Simulation summary

crystal  functional  result
NiAs(10$\bar{1}$0)/BiOCl(001) junction  r2SCAN+rVV10  d$_{min}$ (film–substrate) 3.15 Å
GdVO$_4$(110)/SiO$_2$(001) [P4$_1$2$_1$2] junction  r2SCAN+rVV10  d$_{min}$ (film–substrate) 1.66 Å; dipole-induced potential shift at the interface -3.05 eV
BiPO$_4$(10$\bar{1}$0)/CuAlS$_2$(101) junction  r2SCAN+rVV10  d$_{min}$ (film–substrate) 1.75 Å
Re(0001)/tetragonal GeO$_2$(100) junction, lattice match 3  r2SCAN+rVV10  d$_{min}$ (film–substrate) 1.98 Å; dipole-induced potential shift at the interface -0.742 eV
Fm-3m Ag(111) on F-43m SiC(110)  r2SCAN+rVV10  d$_{min}$ (film–substrate) 2.26 Å; dipole-induced potential shift at the interface -0.617 eV
InN(11$\bar{2}$0)/InP(100) junction  r2SCAN+rVV10  d$_{min}$ (film–substrate) 1.77 Å
Fm-3m TaN(100) on R-3m B(01-12)  r2SCAN+rVV10  d$_{min}$ (film–substrate) 2.18 Å; dipole-induced potential shift at the interface -1.91 eV
Nb(110)/Al$_4$CO$_4$(010) junction  r2SCAN+rVV10  d$_{min}$ (film–substrate) 2.09 Å; dipole-induced potential shift at the interface 0.130 eV